DFT results

compound	space group	theory	stiffness coefficient c$_{11}$ [GPa]	stiffness coefficient c$_{12}$ [GPa]	stiffness coefficient c$_{13}$ [GPa]	stiffness coefficient c$_{33}$ [GPa]	stiffness coefficient c$_{44}$ [GPa]	stiffness coefficient c$_{14}$ [GPa]
SrNb2O3(PO4)2	R-3m	DFT (r2SCAN)	214	80.8	45.5	117	54.1	21.3